LaCu3 in Pnma, #62
functional: DFT (r2SCAN)
colour CIELAB (L*): 81
colour CIELAB (a*): 1
colour CIELAB (b*): 9

Sc3ZrGe2C2 in P3m1, #156
functional: DFT (r2SCAN)
colour CIELAB (L*): 79
colour CIELAB (a*): -2
colour CIELAB (b*): 7
colour CIELAB (C*): 7

Y3Sn5Bi2 in Cmmm, #65
functional: r2SCAN+rVV10
colour CIELAB (L*): 84
colour CIELAB (a*): 1
colour CIELAB (b*): 0.00
colour CIELAB (C*): 1

Ca2AgAtO6 in R3, #146
functional: DFT (r2SCAN)
colour CIELAB (L*): 44
colour CIELAB (a*): -7
colour CIELAB (b*): 5
colour CIELAB (C*): 9

Sc3SiC in Pm-3m, #221
functional: DFT (r2SCAN)
colour CIELAB (L*): 72
colour CIELAB (a*): 0.00
colour CIELAB (b*): 4
colour CIELAB (C*): 4

Sc2GeTe in P6_3/mmc, #194
functional: DFT (r2SCAN)
colour CIELAB (L*): 69
colour CIELAB (a*): 5
colour CIELAB (b*): -2
colour CIELAB (C*): 5

Mg17In12 in I-43m, #217
functional: DFT (r2SCAN)
colour CIELAB (L*): 94
colour CIELAB (a*): 0.00
colour CIELAB (b*): 0.00
colour CIELAB (C*): 1

Y8Se3S4 in C2/m, #12
functional: DFT (r2SCAN)
colour CIELAB (L*): 79
colour CIELAB (a*): 1
colour CIELAB (b*): 18
colour CIELAB (C*): 18

Tl2Pb7 in P-31m, #162
functional: DFT (r2SCAN)
colour CIELAB (L*): 87
colour CIELAB (a*): 0.00
colour CIELAB (b*): -2
colour CIELAB (C*): 2

SrPdSb2 in Cmcm, #63
functional: r2SCAN+rVV10
colour CIELAB (L*): 74
colour CIELAB (a*): 2
colour CIELAB (b*): 11
colour CIELAB (C*): 11

MgNi4In in F-43m, #216
functional: DFT (r2SCAN)
colour CIELAB (L*): 85
colour CIELAB (a*): -2
colour CIELAB (b*): 12
colour CIELAB (C*): 12

La2FeGa6 in Fm-3m
functional: DFT (r2SCAN)
colour CIELAB (L*): 80
colour CIELAB (a*): 4
colour CIELAB (b*): 0.00
colour CIELAB (C*): 4

Ta3VB8 in P6/mmm, #191
functional: DFT (r2SCAN)
colour CIELAB (L*): 86
colour CIELAB (a*): 0.00
colour CIELAB (b*): 7
colour CIELAB (C*): 7

Ba2PdZn4Si3 in P-4m2, #115
functional: DFT (r2SCAN)
colour CIELAB (L*): 78
colour CIELAB (a*): -2
colour CIELAB (b*): -2
colour CIELAB (C*): 3

Y3Au7Al4 in C2/m
functional: DFT (r2SCAN)
colour CIELAB (L*): 81
colour CIELAB (a*): 1
colour CIELAB (b*): 4
colour CIELAB (C*): 4

BaPd2Bi2 in P4/nmm, #129
functional: r2SCAN+rVV10
colour CIELAB (L*): 68
colour CIELAB (a*): 20
colour CIELAB (b*): 4
colour CIELAB (C*): 21

LiAuSb in F-43m, #216
functional: DFT (r2SCAN)
colour CIELAB (L*): 72
colour CIELAB (a*): 29
colour CIELAB (b*): 49
colour CIELAB (C*): 57

Zr2RhIr in Cmcm, #63
functional: DFT (r2SCAN)
colour CIELAB (L*): 76
colour CIELAB (a*): 1
colour CIELAB (b*): 4
colour CIELAB (C*): 5

AuSc5Se4 in I4/m, #87
functional: DFT (r2SCAN)
colour CIELAB (L*): 73
colour CIELAB (a*): 0.00
colour CIELAB (b*): 9
colour CIELAB (C*): 9